Computed values

Formula; Symmetry; Functional; Remark; Net moment [μB/formula unit]
InTi3N2; P63/mmc; r2SCAN; -; 0.00
Cu1 F4 Pb1; C2/m, monoclinic; optPBE-vdW; another spin order may be lower; 1.00
Ag7 Ga5 Mg4; P4̄3m, cubic; PBE; -; 0.00
Al3 Cr4 Hf1; P4/mmm, tetragonal; PBEsol+SOC; another spin order may be lower; 9.73
NaRuO4; I41/a; HSE06; -; 0.00
Al2 Fe1 Li1 O6; C2/m, monoclinic; PBEsol; not the ground state; 3.0
Ir1 O8 S1 Se1; Cm, monoclinic; HLE16; another spin order may be lower; 1.00
Hf3BN; R-3m; r2SCAN; -; 0.00
Li3 O6 Sb1 Zn2; C2/m, monoclinic; HSE06; -; 0.00
Al1 Nb1 Zn2; P4/mmm, tetragonal; r2SCAN; -; 0.00
Ga1 H4 Li1; I4̄2m, tetragonal; r²SCAN+rVV10; -; 0.00
HfW7; Im-3m; r2SCAN; -; 0.00
Fe2 Sc1 Ti1; Cmcm, orthorhombic; PBEsol; the magnetic order is undecided; 0.31
Ag1 Ga1 Mg3 Te5; P2₁, monoclinic; r²SCAN+rVV10; -; 0.00
Fe1 Nb2 S6; Cc, monoclinic; r²SCAN+rVV10; another spin order may be lower; 0.56
Mg3 Pd1 Sr1; P4/mbm, tetragonal; r2SCAN; -; 0.00
ZnPbBiSb; R3m; r²SCAN+rVV10; -; 0.00
Cs1 F6 Ge1 Na1; P6₃mc, hexagonal; r²SCANh; -; 0.00
Al3 Lu1 O6; Iba2, orthorhombic; r2SCAN; -; 0.00
Cs8 N22 O2; Pc, monoclinic; r2SCAN; -; 0.00
Li3 S3 Y1; R3̄, rhombohedral; r2SCAN; -; 0.00
MgMn2P2; P-3m1; LDA; other calculations of this phase find no net moment; 2.19
CrAs2; Pa-3; rSCAN; another spin order may be lower; 2.91
Ag1 Ba4 Cu1 O6; Cmcm, orthorhombic; r²SCAN+U; -; 0.00
Mn4 O8 Ti1; C2/m, monoclinic; r²SCAN+U; -; 0.00
CaY3Si8; P-4m2; r2SCAN; -; 0.00
Pu1 Sn2; P6/mmm, hexagonal; vdW-DF-cx; another spin order may be lower; 5.80
Pt2SnBi3; R-3; r²SCAN+rVV10; -; 0.00
H7 Li4 N3; Pmm2, orthorhombic; HSE06; -; 0.00
B1 O3 Rb3; P1̄, triclinic; PBE; -; 0.00
Al1 Co1 Cu1; F4̄3m, cubic; PW91; another spin order may be lower; 0.84
Be1 Br4 Se4 Zn5; P222, orthorhombic; HSE06; -; 0.00